Compound & Symmetry & Theory & Result \\
\hline
Y6Ru5Ag & #71 & r2SCAN & hull distance 21 meV per atom; cohesive energy Ec 5.25 eV per atom; total density of states (TDOS) at EF 0.52 per eV per atom; unrenormalized Sommerfeld coefficient γ0 14.9 mJ/(mol K²); mass per unit volume 7.89 g/cc \\
BaNiBiAs & #129 & r2SCAN+rVV10 & hull distance 83 meV per atom; cohesive energy Ec 3.88 eV per atom; total density of states (TDOS) at EF 0.81 per eV per atom; unrenormalized Sommerfeld coefficient γ0 7.60 mJ/(mol K²); mass per unit volume 7.48 g/cc; formation energy with SOC -0.699 eV per atom \\
HfMnRuPt & #216 & r2SCAN & hull distance 83 meV per atom; cohesive energy Ec 6.12 eV per atom; total density of states (TDOS) at EF 0.23 per eV per atom; unrenormalized Sommerfeld coefficient γ0 2.12 mJ/(mol K²); mass per unit volume 13.76 g/cc; formation energy with SOC -0.729 eV per atom \\
Hf3FeRu2 & #123 & r2SCAN & hull distance 21 meV per atom; cohesive energy Ec 6.68 eV per atom; total density of states (TDOS) at EF 0.24 per eV per atom; unrenormalized Sommerfeld coefficient γ0 3.36 mJ/(mol K²); mass per unit volume 13.37 g/cc; formation energy with SOC -0.629 eV per atom \\